{"compound": "Bi₃MnZr₅", "space_group": "P6̄2m, no. 189", "method": "DFT-r2SCAN", "convex hull distance ΔE_hull [meV per atom]": 49, "cohesion energy [eV atom⁻¹]": 4.66, "DOS at the Fermi level [per eV per atom]": 0.54, "unrenormalized Sommerfeld coefficient γ0 [mJ/(mol K²)]": 11.43, "density [g/cm³]": 9.41, "ΔEf with SOC [eV atom⁻¹]": -0.339}
{"compound": "SnAg₃P₇", "space_group": "P2₁/m, no. 11", "method": "DFT-r2SCAN", "vibrational contribution to the entropy at 50 K [J/(mol K)]": 40, "vibrational contribution to the entropy at 100 K [J/(mol K)]": 111, "vibrational contribution to the entropy at 200 K [J/(mol K)]": 232, "vibrational contribution to the entropy at 298 K [J/(mol K)]": 323, "vibrational contribution to the entropy at 600 K [J/(mol K)]": 502, "vibrational contribution to the entropy at 1000 K [J/(mol K)]": 639}
{"compound": "Ge₂N₂O", "space_group": "Cmc2₁, no. 36", "method": "DFT-r2SCAN", "wavenumber of the lowest-lying optical phonon at the Brillouin zone centre (negative if imaginary) [cm^-1]": 141.8, "linear CTE α_avg (300 K) [10⁻⁶/K]": 3.748, "heat-capacity-weighted average of the mode Grüneisen parameters at 300 K": 0.469, "constant-pressure heat capacity at 300 K [J/(mol K)]": 83.80, "standard entropy at 298.15 K [J/(mol K)]": 80.90}
{"compound": "NbGdBa₂O₆", "space_group": "I4/m, no. 87", "method": "DFT-r2SCAN", "vibrational contribution to the entropy at 50 K [J/(mol K)]": 29, "vibrational contribution to the entropy at 100 K [J/(mol K)]": 89, "vibrational contribution to the entropy at 200 K [J/(mol K)]": 193, "vibrational contribution to the entropy at 298 K [J/(mol K)]": 271, "vibrational contribution to the entropy at 600 K [J/(mol K)]": 430, "vibrational contribution to the entropy at 1000 K [J/(mol K)]": 553}
{"compound": "Pt₂CuSe₄", "space_group": "Fd3̄m, no. 227", "method": "DFT-r2SCAN", "convex hull distance ΔE_hull [meV per atom]": 45, "cohesion energy [eV atom⁻¹]": 3.98, "DOS at the Fermi level [per eV per atom]": 0.58, "unrenormalized Sommerfeld coefficient γ0 [mJ/(mol K²)]": 9.59, "density [g/cm³]": 8.88, "ΔEf with SOC [eV atom⁻¹]": -0.343}
{"compound": "TmInB₂O₆", "space_group": "R3̄, no. 148", "method": "harmonic phonons in HSE06 (as a correction to r²SCAN's)", "vibrational contribution to the entropy at T = 298 K at the HSE06 level [J/(mol K)]": 164, "isochoric phonon heat capacity at 298 K (harmonic, HSE06 hybrid functional) [J/(mol K)]": 160, "upper-to-lower edge frequency ratio of the lowest phonon band gap (HSE06, 1 if no gap)": 1.1, "highest Γ-point phonon frequency without LO-TO splitting (HSE06) [cm^-1]": 1260, "HSE06 most negative phonon frequency (0 if no imaginary modes) [cm^-1]": 0, "minimum Γ-point optical mode frequency with the HSE06 hybrid functional (imaginary modes negative) [cm^-1]": 127}
{"compound": "L21 AlMnCo₂", "method": "DFT-r2SCAN", "constant-pressure heat capacity at 300 K [J/(mol K)]": 91.2, "specific heat capacity at 300 K [kJ/(kg K)]": 0.456, "electronic part of the specific heat [J/(mol K)]": 1.6}
{"compound": "a-Ti₀.₆₃Al₀.₂La₀.₁₇O₁.₈₁₅", "method": "r²SCAN+rVV10", "remark": "a learned potential made the glass", "S_vib(300 K) [k_B per atom]": 2.12, "zero-point energy [meV per atom]": 74.4}
{"compound": "Nb2PtCo3", "space_group": "R-3m", "method": "PBEsol+DMFT", "Sommerfeld coefficient γ [mJ/(mol K²)]": 31.788}
{"compound": "amorphous Si71K29 oxide", "method": "r²SCAN+rVV10", "remark": "a learned potential made the glass", "S_vib(300 K) [k_B per atom]": 2.18, "zero-point energy [meV per atom]": 92.3}
{"compound": "AuPbCl₆", "space_group": "C2/m, no. 12", "method": "r²SCAN+rVV10", "convex hull distance ΔE_hull [meV per atom]": 67, "cohesion energy [eV atom⁻¹]": 2.59, "DOS at the Fermi level [per eV per atom]": 0.11, "unrenormalized Sommerfeld coefficient γ0 [mJ/(mol K²)]": 2.08, "density [g/cm³]": 4.81, "ΔEf with SOC [eV atom⁻¹]": -0.719}
{"compound": "Ga₂ZnNiLa", "space_group": "Imm2, no. 44", "method": "DFT-r2SCAN", "convex hull distance ΔE_hull [meV per atom]": 47, "cohesion energy [eV atom⁻¹]": 3.69, "DOS at the Fermi level [per eV per atom]": 0.55, "unrenormalized Sommerfeld coefficient γ0 [mJ/(mol K²)]": 6.50, "density [g/cm³]": 7.19}
{"compound": "OsRu₃P₂O₁₀", "space_group": "C2/m, no. 12", "method": "PBEsol+DMFT", "remark": "doubtful: the k-mesh, or the interpolation on it, may be too coarse", "Sommerfeld coefficient γ [mJ/(mol K²)]": 19.87}
{"compound": "Pt₆Ca₂Si₃", "space_group": "P6̄2m, no. 189", "method": "DFT-r2SCAN", "convex hull distance ΔE_hull [meV per atom]": 71, "cohesion energy [eV atom⁻¹]": 5.69, "DOS at the Fermi level [per eV per atom]": 0.33, "unrenormalized Sommerfeld coefficient γ0 [mJ/(mol K²)]": 8.7, "density [g/cm³]": 11.48, "ΔEf with SOC [eV atom⁻¹]": -0.909}
{"compound": "amorphous H32N31B22Si15 at 2.492 g/cm³", "method": "r²SCAN+rVV10", "remark": "a learned potential made the glass", "S_vib(300 K) [k_B per atom]": 0.825, "zero-point energy [meV per atom]": 172}
{"compound": "LaIn8", "space_group": "I4/mmm", "method": "DFT-r2SCAN", "convex hull distance ΔE_hull [meV per atom]": 60, "cohesion energy [eV atom⁻¹]": 2.78, "DOS at the Fermi level [per eV per atom]": 0.54, "unrenormalized Sommerfeld coefficient γ0 [mJ/(mol K²)]": 11.52, "density [g/cm³]": 7.32}
{"compound": "a-Si₀.₆₄Al₀.₃₆O₁.₈₂", "method": "r²SCAN+rVV10", "remark": "a learned potential made the glass", "S_vib(300 K) [k_B per atom]": 1.71, "zero-point energy [meV per atom]": 100}
{"compound": "LiMnC", "space_group": "P4/nmm", "system": "double counting: fixed, bands: pbesol, kelvin: 600", "method": "PBEsol+DMFT at 600 K with a fixed double counting", "magnetic-ion contribution to the states at the poorer edge of the DMFT gap (0 if there is no gap or a wide band sets it) [%]": 0.00, "electronic heat capacity coefficient by DMFT [mJ/(mol K²)]": 12.6}
{"compound": "Al₁₁PdLa", "space_group": "C2/m, no. 12", "method": "DFT-r2SCAN", "convex hull distance ΔE_hull [meV per atom]": 53, "cohesion energy [eV atom⁻¹]": 3.94, "DOS at the Fermi level [per eV per atom]": 0.42, "unrenormalized Sommerfeld coefficient γ0 [mJ/(mol K²)]": 12.7, "density [g/cm³]": 3.98}
{"compound": "GaFeGe", "space_group": "P4/nmm, no. 129", "method": "PBEsol+DMFT", "Sommerfeld coefficient γ [mJ/(mol K²)]": 4.569}
{"compound": "Fe2Al3Si", "space_group": "Fd-3m", "method": "PBEsol+DMFT", "Sommerfeld coefficient γ [mJ/(mol K²)]": 10.446}
{"compound": "RuZrHf₂", "space_group": "P4/mmm, no. 123", "method": "DFT-r2SCAN", "convex hull distance ΔE_hull [meV per atom]": 65, "cohesion energy [eV atom⁻¹]": 6.56, "DOS at the Fermi level [per eV per atom]": 0.83, "unrenormalized Sommerfeld coefficient γ0 [mJ/(mol K²)]": 7.88, "density [g/cm³]": 11.59, "ΔEf with SOC [eV atom⁻¹]": -0.385}
{"compound": "YSc3Ag2", "space_group": "Pmc21", "method": "DFT-r2SCAN", "convex hull distance ΔE_hull [meV per atom]": 14, "cohesion energy [eV atom⁻¹]": 3.85, "DOS at the Fermi level [per eV per atom]": 0.71, "unrenormalized Sommerfeld coefficient γ0 [mJ/(mol K²)]": 10.08, "density [g/cm³]": 5.25}
{"compound": "MgVGe", "space_group": "P4/nmm", "method": "PBEsol+DMFT", "Sommerfeld coefficient γ [mJ/(mol K²)]": 4.476}
{"compound": "TiAsH", "space_group": "F4̄3m, no. 216", "method": "PBEsol+DMFT", "Sommerfeld coefficient γ [mJ/(mol K²)]": 3.342}
{"compound": "Pd₂RhSc₄", "space_group": "Cmmm, no. 65", "method": "DFT-r2SCAN", "convex hull distance ΔE_hull [meV per atom]": 62, "cohesion energy [eV atom⁻¹]": 5.04, "DOS at the Fermi level [per eV per atom]": 0.61, "unrenormalized Sommerfeld coefficient γ0 [mJ/(mol K²)]": 10.01, "density [g/cm³]": 6.05}
{"compound": "ordered In₀.₅Ga₁.₅O₃", "space_group": "P1̄, no. 2", "method": "DFT-r2SCAN", "vibrational contribution to the entropy at 50 K [J/(mol K)]": 5.0, "vibrational contribution to the entropy at 100 K [J/(mol K)]": 21.0, "vibrational contribution to the entropy at 200 K [J/(mol K)]": 58.0, "vibrational contribution to the entropy at 298 K [J/(mol K)]": 91.5, "vibrational contribution to the entropy at 600 K [J/(mol K)]": 165.5, "vibrational contribution to the entropy at 1000 K [J/(mol K)]": 225.5}
{"compound": "ZnRuFeV", "space_group": "F4̄3m, no. 216", "method": "DFT-r2SCAN", "convex hull distance ΔE_hull [meV per atom]": 138, "cohesion energy [eV atom⁻¹]": 4.39, "DOS at the Fermi level [per eV per atom]": 0.80, "unrenormalized Sommerfeld coefficient γ0 [mJ/(mol K²)]": 7.52, "density [g/cm³]": 8.86}
{"compound": "InZn₂FeN", "space_group": "P4/mmm, no. 123", "method": "PBEsol+DMFT", "remark": "not the ground state", "Sommerfeld coefficient γ [mJ/(mol K²)]": 15.420}
{"compound": "Ni₂Nb(001) slab", "space_group": "I4/mmm, no. 139", "system": "slab thickness = 15.6 Å", "method": "PBEsol+DMFT", "Sommerfeld coefficient γ [mJ/(mol K²)]": 4.476}
{"compound": "Ru₂GdCP", "space_group": "Cmcm, no. 63", "method": "DFT-r2SCAN", "convex hull distance ΔE_hull [meV per atom]": 0.0, "cohesion energy [eV atom⁻¹]": 6.28, "DOS at the Fermi level [per eV per atom]": 0.32, "unrenormalized Sommerfeld coefficient γ0 [mJ/(mol K²)]": 3.80, "density [g/cm³]": 9.08}
{"compound": "Au₅AgSc₆", "space_group": "Cmmm, no. 65", "method": "DFT-r2SCAN", "convex hull distance ΔE_hull [meV per atom]": 3, "cohesion energy [eV atom⁻¹]": 4.45, "DOS at the Fermi level [per eV per atom]": 0.62, "unrenormalized Sommerfeld coefficient γ0 [mJ/(mol K²)]": 17.5, "density [g/cm³]": 9.68, "ΔEf with SOC [eV atom⁻¹]": -0.799}